Calculated properties

compound, symmetry, method, volume of the unit cell (10 atoms) [Å³]
GaGe₂Y₂, "C2/m, monoclinic", MACE-MPA-0 (machine-learned potential), 219.6